{"formula": "Hf2Te", "sg": "C2/m", "xc": "r2SCAN", "cell volume (Z = 8) [Å³]": 575.5}
{"formula": "Ni5PdSi3", "sg": "Amm2", "xc": "PBEsol", "conventional cell volume [Å³]": 203.7, "number of atoms in the cell": 18}
{"formula": "Ca6Au5Ga", "sg": "Immm", "xc": "r2SCAN", "volume of the unit cell (24 atoms) [Å³]": 565.7}
{"formula": "GeSi4As", "sg": "R-3m", "xc": "r2SCAN+rVV10", "cell volume (hexagonal axes, Z = 6) [Å³]": 742.0}
{"formula": "(CH3Cl)2(Cl2)", "sg": "C2/m", "xc": "rev-vdW-DF2", "unit-cell volume [Å³]": 379.4, "number of atoms in the cell": 24}
{"formula": "ScAl3(BO3)4", "sg": "R32", "xc": "r2SCAN", "unit-cell volume (hexagonal axes, Z = 3) [Å³]": 522.6, "volume per atom [Å³]": 8.710}
{"formula": "ZrPd2In", "sg": "P63/mmc", "xc": "r2SCAN", "unit cell volume (Z = 2) [Å³]": 148.6}
{"formula": "C10H8I2N2Pd", "sg": "C2/c", "xc": "r2SCAN+rVV10", "cell volume (Z = 4) [Å³]": 1155}
{"formula": "Ba2NbTiO6", "sg": "P4/mmm", "xc": "LDA", "volume of the unit cell (10 atoms) [Å³]": 128.3, "volume per atom [Å³]": 12.83}
{"formula": "TaVIrPt", "sg": "Pmmm", "xc": "r2SCAN", "cell volume [Å³]": 60.16, "number of formula units Z": 1}
{"formula": "LaAu4", "sg": "I4/mmm", "xc": "r2SCAN", "unit cell volume (10 atoms) [Å³]": 217.4}
{"formula": "Ac2IF5", "sg": "P-3m1", "xc": "r2SCAN", "unit cell volume (Z = 2) [Å³]": 319.7}
{"formula": "CrSCl", "sg": "Pmmn", "xc": "rev-vdW-DF2", "volume of the conventional unit cell [Å³]": 118.6, "number of atoms in the cell": 6}
{"formula": "full-Heusler TiCo2Si", "xc": "r2SCAN", "unit-cell volume [Å³]": 186.6, "number of atoms in the cell": 16}
{"formula": "Cd4TeS3", "sg": "R3m", "xc": "HSE06+D3", "conventional cell volume (hexagonal axes) [Å³]": 637.0, "number of formula units Z": 3}
{"formula": "AlZr2Se6", "sg": "C2/m", "xc": "r2SCAN+rVV10", "volume of the conventional unit cell (72 atoms) [Å³]": 1814}
{"formula": "H3GaNF3", "sg": "Aem2", "xc": "PBEsol", "cell volume [Å³]": 287.3, "number of atoms in the cell": 32}
{"formula": "Sc5NbN6", "sg": "C2/m", "xc": "r2SCAN", "cell volume V [Å³]": 267.1, "number of formula units Z": 2}
{"formula": "La4CoBiSb", "sg": "Amm2", "xc": "BEEF-vdW", "conventional cell volume [Å³]": 433.2, "number of formula units Z": 2}
{"formula": "Lu4SnN3", "sg": "P63/mmc", "xc": "r2SCAN", "cell volume [Å³]": 256.5, "number of formula units Z": 2}
{"formula": "half-Heusler MgPtSb", "xc": "r2SCAN", "cell volume [Å³]": 249.2, "number of atoms in the cell": 12, "volume per atom [Å³]": 20.77}
{"formula": "MgGa2SiAs4", "sg": "I-42m", "xc": "r2SCAN+rVV10", "conventional cell volume (16 atoms) [Å³]": 366.2, "volume per atom [Å³]": 22.89}
{"formula": "α-PbO2-type GeO2", "sg": "Pbcn", "xc": "vdW-DF", "unit cell volume (Z = 4) [Å³]": 120.3, "volume per atom [Å³]": 10.03}
{"formula": "AgAuI2Cl2", "sg": "C2/c", "xc": "r2SCAN+D4", "conventional cell volume (24 atoms) [Å³]": 726.0}
{"formula": "Ba3As4O12", "sg": "Im-3m", "xc": "r2SCAN", "unit cell volume [Å³]": 475.8, "number of formula units Z": 2}
{"formula": "Ag9InGaBi", "sg": "P3m1", "xc": "PET-OMAD-S (machine-learned potential)", "volume of the unit cell [Å³]": 215.9, "number of formula units Z": 1, "volume per atom [Å³]": 17.99}
{"formula": "CoNi2Cu2", "sg": "R3m", "xc": "SevenNet-l3i5 (machine-learned potential)", "cell volume (hexagonal axes, Z = 3) [Å³]": 169.4, "volume per atom [Å³]": 11.29}
{"formula": "rosiaite (PbSb2O6)", "xc": "SevenNet-l3i5 (machine-learned potential)", "cell volume [Å³]": 137.6, "number of atoms in the cell": 9}
{"formula": "Al2PAs", "sg": "P-4m2", "xc": "r2SCAN", "volume of the unit cell (4 atoms) [Å³]": 86.54, "volume per atom [Å³]": 21.63}
{"formula": "OsFe3C4", "sg": "R3", "xc": "LDA", "unit cell volume (hexagonal axes) [Å³]": 205.9, "number of formula units Z": 3}
{"formula": "GeSn2C3", "sg": "P1", "xc": "r2SCAN", "cell volume V (Z = 1) [Å³]": 111.8}
{"formula": "ZnAlAsS", "sg": "R3m", "xc": "r2SCAN", "conventional cell volume (hexagonal axes) [Å³]": 255.4, "number of atoms in the cell": 12, "volume per atom [Å³]": 21.28}